DFT results

Br$_{6}$NiSn [P$\bar{3}$1c], 119Sn Mössbauer effect by r2SCAN+rVV10 => isomer shift at Sn nuclei (CaSnO$_{3}$ or SnO$_{2}$ standard) 1.12 mm/s, Sn quadrupole splitting -0.05 mm/s, main component V$_{zz}$ of the EFG tensor at Sn 0.61 ×10²¹ V/m², EFG asymmetry (Sn) 0.00
RuV$_{2}$ [I4/mmm] by DFT (LDA) => wavenumber of the lowest-lying optical phonon at the Brillouin zone centre (negative if imaginary) 200.0 cm-1
ilmenite BiNaO$_{3}$ by a photodiode's simulation (drift-diffusion, with HSE06's gap and AMSET on r2SCAN's bands) => photodetector bandwidth 8.70 GHz, bandwidth-efficiency product (BEP) 8.70 GHz, photocurrent density at saturation 659.1 A/cm², quantum efficiency at a wavelength of 213 nm 100 %
MgB12C2 [Imma], (010) surface, ending in half a plane of Mg over BC, from the bulk band edges by DFT-HSE06 => VBM depth below vacuum 5.6 eV
cubic ClCsO$_{4}$ by HSE06+BSE => exciton binding energy (lowest direct state) 2.522 eV, photon energy of the first optically allowed exciton resonance 6.234 eV, refractive index at 589 nm including excitonic effects 1.527; vs experiment: ClCsO4 (Pnma): refractive index = 1.479 (at 589 nm)
LaGaGeO5 [P-1] by DFT-r2SCAN => heat of formation -2.6 eV/atom
B$_{4}$Co$_{3}$O$_{12}$Pa [C2] by r2SCAN+U => number of electrons in occupied 2p states per B atom 1.0, occupied B 2p band center relative to the valence band maximum -5.53 eV, number of electrons in occupied 2p states per O atom 4.9, occupied O 2p band center relative to the valence band maximum -3.96 eV
CoGe$_{2}$La$_{2}$ [C2/m], neutral Vac$_\text{La}$ defect (8-fold site), 30-atom cell, from the pure elements by DFT-r2SCAN => formation enthalpy 3.2 eV
K2CrAs2 [Ibam] by DFT-r2SCAN => average chromium spin moment with its induced spin polarisation included 2 μB
AlBaCu$_{2}$ [R$\bar{3}$m] by vdW-DF3-opt2 => DOS within ~0.2 eV of E$_{F}$ 0.548 states/eV per atom, average electron speed at the Fermi level 5.482 10⁵ m/s
Ca$_{4}$ScTe$_{8}$Y$_{3}$ [R$\bar{3}$m] by r2SCAN+rVV10 => magnetization M 0.0 Bohr magnetons per atom
Ag$_{2}$Au$_{3}$Ba$_{3}$ [Cmcm] by r2SCAN+rVV10 => K$_{0}$ 39 GPa
melt-quenched amorphous Al$_{40}$O$_{60}$, Ag$_\text{i}$ defect, mean over sites by DFT-HSE06 (remark: this method missed its lab check; a learned potential made the glass; only 2 of 6 sites gave a value) => unrelaxed charge transition level from E$_{VBM}$, +1 → 0 in the +1 geometry 5.10 eV, vertical trap depth below the conduction band edge for q = +1 → 0 0.38 eV
BiSe$_{2}$Tl [P$\bar{3}$m1] by HSE06 with spin-orbit coupling => HSE06+SOC band gap 0.14 eV, E$_{inv}$ (HSE06, negative for inverted bands) -0.16 eV, topological bandgap E$_{g}$,topo (HSE06) 0.14 eV
PdPt$_{3}$Y$_{4}$ [Pmm2] by DFT-r2SCAN => average net Bader charge per Y atom 1.73 e, average net Bader charge per Pd atom -1.47 e, average net Bader charge per Pt atom -1.81 e
Cs$_{2}$F$_{7}$Pa [C2/c] by DFT-HSE06 => calculated smallest direct band-gap energy E$_{g}$,dir 6.28 eV, calculated electronic band gap E$_{g}$ with SOC included 6.01 eV, calculated E$_{g}$^dir (with SOC) 6.01 eV